First-principles data

Q: What does DFT-r2SCAN give for Nd2ZnSi3 in P6/mmm (remark: 4f moments left out)?
A: The net spin moment is 0.0 μ_B/atom.

Task: estimate the PBEsol+SOC result for HfS4V in I-4 (ferromagnetic order).
Answer: net spin moment 0.2 μ_B/atom

Q: What does DFT-r2SCAN give for Ti2Sn6Ge2O5 in P21?
A: The net spin moment is 0.0 μ_B/atom.

Task: estimate the DFT-r2SCAN result for CaS4Sr3 in Cmmm.
Answer: net spin moment 0.0 μ_B/atom

Q: What does HSEsol give for Ag16CdIIn15S15Se16 in P1?
A: The net spin moment is 0.0 μ_B/atom.

Q: What does DFT-r2SCAN give for Mn2CuGe in P4/mmm?
A: The net spin moment is 1.6 μ_B/atom.

Task: estimate the DFT-r2SCAN result for S3Se3TmY3 in I2_13 (remark: 4f moments left out).
Answer: net spin moment 0.0 μ_B/atom

Task: estimate the PBEsol+SOC result for Ni4Si3Sr2 in I-4m2.
Answer: net spin moment 0.1 μ_B/atom

Q: What does r2SCAN+U give for TlFeCrF6 in Cc?
A: The net spin moment is 0.8 μ_B/atom.

Q: What does DFT-r2SCAN give for Ba3LaTi4O12 in R32?
A: The net spin moment is 0.0 μ_B/atom.

Q: What does rev-vdW-DF2 give for Ba5OS4 in R-3m?
A: The net spin moment is 0.0 μ_B/atom.

Task: estimate the DFT-r2SCAN result for Ni3PtRh3 in R-3.
Answer: net spin moment 0.7 μ_B/atom